DFT results

According to DFT-PBEsol, MgLaAgGa2 [I-4m2] has a cell volume (Z = 2) of 210.3 Å³ and a volume per atom of 21.03 Å³.
According to WC, AgGaO2 [P3m1] has a volume of the unit cell (Z = 1) of 53.72 Å³.
According to DFT-r2SCAN, ScMg2 [Cmcm] has a cell volume V (12 atoms) of 275.4 Å³.
According to DFT-r2SCAN, HgZn2S3 [Cc] has a cell volume of 515.3 Å³ and a number of atoms in the cell of 24.
According to MACE-MPA-0 (machine-learned potential), YSc2N [R-3m] has a unit cell volume (hexagonal axes) of 238.2 Å³ and a number of atoms in the cell of 12.
At the DFT-r2SCAN level, Bi14MoO24 [P1] shows a unit-cell volume (Z = 1) of 665.0 Å³.
According to DFT-PBEsol, HfTa2Co4Ge2Si2 [Immm] has a volume of the unit cell of 292.9 Å³ and a number of formula units Z of 2.
At the PET-OMat-S (machine-learned potential) level, TiAl3-type Pd3In shows a volume of the conventional unit cell (8 atoms) of 131.6 Å³.
According to DFT-r2SCAN, Fe4NiPd3 [I4/mmm] has a cell volume V (Z = 2) of 210.1 Å³.
At the DFT-PBEsol level, BaCuAs [Cmcm] shows a unit cell volume of 344.6 Å³, a number of formula units Z of 4 and a volume per atom of 28.72 Å³.
At the r²SCAN+U level, Ce2NpO6 [P-3m1] shows a unit cell volume of 120.6 Å³ and a number of atoms in the cell of 9.
According to DFT-PBEsol, AlIn7 [P-6m2] has a volume of the unit cell of 197.3 Å³ and a number of atoms in the cell of 8.
According to DFT-r2SCAN, Zr4Al3Ge [Pmm2] has a cell volume of 157.3 Å³ and a number of formula units Z of 1.
At the PET-OMat-S (machine-learned potential) level, MgWRh2 [P4/mmm] shows a unit-cell volume (Z = 1) of 60.36 Å³.
According to r²SCAN, at 300 K with vibrations, Si2ON2 [Cmc2_1] has a volume of the unit cell of 239.2 Å³, a number of atoms in the cell of 20 and a volume per atom of 11.96 Å³.
According to MACE-MPA-0 (machine-learned potential), PbTi2O5 [C2] has a volume of the unit cell (Z = 6) of 614.6 Å³.
At the r²SCAN+rVV10 level, SrBi2S4 [R-3m] shows a unit cell volume (hexagonal axes, Z = 3) of 556.9 Å³.
According to PET-OMAD-S (machine-learned potential), SrCaRu2Ge2 [P4mm] has a cell volume V (6 atoms) of 127.8 Å³.
According to SevenNet-0 (machine-learned potential), Hf3ZrNi4Ga2Sb2 [C2] has a unit cell volume of 434.6 Å³, a number of formula units Z of 2 and a volume per atom of 18.11 Å³.
According to PET-OMAD-S (machine-learned potential), SrY2Se4 [Fd-3m] has a unit-cell volume (56 atoms) of 1751 Å³.
At the optB86b-vdW level, TiTa2Mo3 [P4/mmm] shows a unit cell volume of 97.60 Å³ and a number of atoms in the cell of 6.
At the DFT-PBE level, Al4C [R-3m] shows a unit-cell volume (hexagonal axes, 45 atoms) of 892.6 Å³.
At the r²SCAN+D3(BJ) level, C17H15AsO4 [P1] shows a volume of the unit cell of 349.5 Å³, a number of formula units Z of 1 and a volume per atom of 9.447 Å³.
According to DFT-r2SCAN, Ti3IrPdIn3 [P-6] has a unit-cell volume (8 atoms) of 143.4 Å³.